First-principles data

GFN1-xTB (tight binding) run on Sn3SiGe4 in P-43m finished: volume of the conventional unit cell = 213.3 Å³, number of formula units Z = 1, volume per atom = 26.67 Å³